DFT results

LiUCl5 (C2/c)
functional: r2SCAN+U shifted to the HSE06 gap
refractive index at 589 nm (at 58° from a): 1.69
refractive index at 589 nm (along b): 1.72
refractive index at 589 nm (at 29° from c): 1.73

Rb4MgCl6 (R-3c)
functional: r2SCAN+rVV10 shifted to the HSE06 gap
refractive index at 589 nm (across c): 1.61
refractive index at 589 nm (along c): 1.62

triclinic lithium niobium oxide Li₃Nb₄O₁₂ (P1)
functional: r2SCAN shifted to the HSE06 gap
refractive index at 589 nm (at 60° from c): 2.35
refractive index at 589 nm (at 47° from b): 2.36
refractive index at 589 nm (at 31° from a): 2.57

tetragonal Zn₅TeSe₄ (I4̄m2)
functional: r2SCAN shifted to the HSE06 gap
refractive index at 589 nm (across c): 2.80
refractive index at 589 nm (along c): 2.76